First-principles data

## rhombohedral BaTiO3 (space group #160)
PBEsol results
remark: doubtful
reciprocal of the direction-averaged inverse hole effective mass: 1.191 m₀